Simulation summary

| crystal | symmetry | method | remark | result |
|---|---|---|---|---|
| In4Ga3O9(AsO4) | R-3 | r²SCAN+rVV10 | - | volume of the unit cell (hexagonal axes, 126 atoms) 1488 Å³; volume per atom 11.81 Å³ |
| rhombohedral Al$_4$C$_3$ | - | DFT-PBEsol | - | unit-cell volume (hexagonal axes, 21 atoms) 241.0 Å³ |
| GaAl2PBi2 | Imm2 | DFT (r2SCAN) | - | unit-cell volume (Z = 2) 331.8 Å³ |
| CsRh$_4$ZnAs$_3$ | P4/mmm, No. 123 | r²SCAN+rVV10 | - | unit cell volume 172.1 Å³; number of atoms in the cell 9 |
| thortveitite-type Mg$_2$As$_2$O$_7$ | - | r²SCAN+rVV10 | - | volume of the conventional unit cell 257.1 Å³; number of formula units Z 2 |
| 3C-GeC | - | DFT (r2SCAN) | - | unit-cell volume 95.31 Å³; number of formula units Z 4 |
| Sr$_6$S$_5$Te | C2/m, No. 12 | DFT (r2SCAN) | - | unit cell volume 701.3 Å³; number of formula units Z 2; volume per atom 29.22 Å³ |
| B2 RhAl | Pm-3m | MS2 | - | unit cell volume (2 atoms) 26.30 Å³ |
| K$_2$BiF$_6$ | P-3m1, No. 164 | AM05 | - | conventional cell volume (Z = 1) 157.0 Å³; volume per atom 17.45 Å³ |
| Cs$_3$RbZn$_2$Sn$_2$ | Pm, No. 6 | DFT (r2SCAN) | - | unit-cell volume (8 atoms) 343.8 Å³ |
| LiSbAs2 | I-42d | HISS | - | conventional cell volume 415.3 Å³; number of atoms in the cell 16 |
| VW | Cmmm | SevenNet-0 (machine-learned potential) | - | unit cell volume 59.55 Å³; number of formula units Z 2; volume per atom 14.89 Å³ |
| Sc$_2$PbS$_4$ | Pnma, No. 62 | PET-MAD-S 1.6 (machine-learned potential) | - | cell volume V (Z = 4) 608.9 Å³; volume per atom 21.75 Å³ |
| AuClTe$_{2}$ | Cmcm | r²SCAN+D4 | - | volume of the unit cell 430.6 Å³; number of atoms in the cell 16; volume per atom 26.91 Å³ |
| CaPd3Be2 | P6/mmm | DFT-PBEsol | - | cell volume V 88.26 Å³; number of atoms in the cell 6 |
| CaIn$_5$O$_8$ | F-43m, No. 216 | DFT (r2SCAN) | - | cell volume (56 atoms) 798.0 Å³ |
| CaZn2N2 | P-3m1 | optB86b-vdW | - | volume of the conventional unit cell (5 atoms) 61.45 Å³ |
| TiMo | Imma, No. 74 | DFT-PBE | - | unit cell volume 128.7 Å³; number of formula units Z 4 |
| Co$_3$Mo$_2$Br$_{12}$ | P31m, No. 157 | r²SCAN+U+rVV10 | - | cell volume V 452.7 Å³; number of formula units Z 1 |
| HfZrCo$_4$ | P-3m1, No. 164 | HISS | doubtful: the cell isn't fully relaxed | unit cell volume 177.5 Å³; number of formula units Z 2 |
| Ca$_2$MgGa$_3$ | Cm, No. 8 | DFT (r2SCAN) | - | conventional cell volume 270.7 Å³; number of formula units Z 2; volume per atom 22.56 Å³ |
| Au$_2$RuSe$_3$ | Pm, No. 6 | r²SCAN+rVV10 | - | cell volume (Z = 13) 1619 Å³ |
| δ-AlO(OH) | Pmn2$_1$, No. 31 | PBE+D3 | - | volume of the unit cell (Z = 2) 56.88 Å³ |
| LaTlO$_3$ | P6$_3$/mmc, No. 194 | r²SCAN+D3(BJ) | - | unit cell volume (Z = 2) 164.0 Å³ |
| AgYSTe | R3m, No. 160 | DFT-PBEsol | - | unit cell volume (hexagonal axes) 283.6 Å³; number of formula units Z 3 |
| Ca$_2$Mg$_2$AsS$_2$Cl | Imm2, No. 44 | DFT (r2SCAN) | - | volume of the unit cell (16 atoms) 349.5 Å³ |
| AgCuBi | F-43m, No. 216 | MACE-MPA-0 (machine-learned potential) | - | volume of the conventional unit cell 261.1 Å³; number of formula units Z 4 |
| GeI$_3$ | R-3, No. 148 | r²SCAN+rVV10 | - | unit cell volume (hexagonal axes) 1014 Å³; number of atoms in the cell 24; volume per atom 42.26 Å³ |
| tetragonal BaTiO3 | P4mm | rigid-ion Morse (force field) | doubtful | cell volume (Z = 1) 64.13 Å³ |
| HfNi$_6$Zn | P-6m2, No. 187 | DFT (r2SCAN) | - | unit-cell volume 94.84 Å³; number of formula units Z 1; volume per atom 11.86 Å³ |
| NiSi$_2$ | Fm-3m, No. 225 | DFT-PBEsol | - | unit cell volume (Z = 4) 156.7 Å³ |
| C$_5$H$_6$CoO$_4$ | P2/c, No. 13 | r²SCAN+rVV10 | - | cell volume V 583.0 Å³; number of atoms in the cell 64 |